| formula | symmetry | system | theory | remark | result |
|---|---|---|---|---|---|
| Ti2VFe | P4/mmm | - | r2SCAN | - | average imaginary part of the interband relative permittivity (800–2500 nm) 28 |
| ScTaMo4 | F-43m | - | HSE06 | - | minimum optical phonon frequency ω_min at the Γ point (imaginary modes negative) 141.8 cm-1 |
| Xe (xenon) | P6_3/mmc | external pressure of 3 GPa | HSE06+D3 | - | volume 45.5 Å³ per atom |
| W2Mn3Si | R-3m | - | r2SCAN | - | bulk modulus K 252 GPa |
| wurtzite beryllium monoxide | - | Cu_i defect | HSE06 | further charges may be stable | triple donor level (+2/+3) above E_v 0.03 eV; triple donor level (+2/+3) below E_c 9.54 eV; double donor level (+1/+2) above E_v 2.91 eV; double donor level (+1/+2) below E_c 6.67 eV; donor level (0/+1) above E_v 7.03 eV; donor level (0/+1) below E_c 2.54 eV |
| LaPdCu2 | R3m | - | r2SCAN | - | volumetric mass density 7.994 g cm⁻³; mean nearest-neighbour distance 2.627 Å; length of lattice vector a 4.264 Å; lattice constant c 14.74 Å; average distance from the Pd site to its 10 nearest neighbors 2.808 Å |
| RbKCrS3 | C2/c | - | r2SCAN+rVV10 | - | 4p orbital population per Rb atom (occupied states) 6.0; barycentre of the filled part of the Rb 4p band referenced to the valence band edge E_v -10.81 eV; 3p orbital population per K atom (occupied states) 6.0; barycentre of the filled part of the K 3p band referenced to the valence band edge E_v -13.52 eV; 3d orbital population per Cr atom (occupied states) 4.7; barycentre of the filled part of the Cr 3d band referenced to the valence band edge E_v -2.43 eV |
| CaAu2Al2 | P4/nmm | - | r2SCAN | - | elastic stiffness C11 132 GPa; elastic stiffness C12 51.8 GPa; elastic stiffness C13 77.2 GPa; elastic stiffness C33 134 GPa; elastic stiffness C44 30.8 GPa; elastic stiffness C66 24.6 GPa |
| NaLaHgF6 | P3 | - | r2SCAN | - | electron DOS effective mass 0.69 mₑ; conduction band effective density of states N_c at 300 K 1.5e+19 per cm³; energy separation to the next conduction band 3.11 eV; m_h* 6.4 mₑ; m_h* (DOS) 14 mₑ; effective density of states at the valence band edge at 300 K 1.2e+21 per cm³ |
| Ag5Au | Cmmm | - | r2SCAN | - | volume-normalized absorption cross section of a small nanosphere in water (400–700 nm) 52 μm²/μm³; volume-normalized absorption cross section of a small nanosphere in water (700–1350 nm) 0.53 μm²/μm³ |
| BaAgSi | - | (11-20) film, thickness: approx. 11 Å, indexing: ordered cell, substitution: Zn for outermost Ag | r2SCAN | - | calculated E_gap 0.00 eV |
| Tl2Cu2TeO6 | C2/m | - | r2SCAN | - | Cu-projected spin moment magnitude from a calculation with spin-orbit coupling 0.64 Bohr magnetons |